First-principles data

Formula  Symmetry  Method  Result
VCo4Ga5  P4/mmm  DFT-r2SCAN  n(V 3d) per atom summed over filled states 4.0; DOS-weighted average of E − EF over occupied V 3d states -1.74 eV; n(Co 3d) per atom summed over filled states 8.0; DOS-weighted average of E − EF over occupied Co 3d states -1.96 eV; n(Ga 4s) per atom summed over filled states 1.0; DOS-weighted average of E − EF over occupied Ga 4s states -7.79 eV
HfPtGe  Pnma  vdW-DF-cx  crystallographic density Dx 14.91 g/cc; decomposition energy (negative if stable) 14 meV atom⁻¹; total DOS at the Fermi energy 0.07 per eV per atom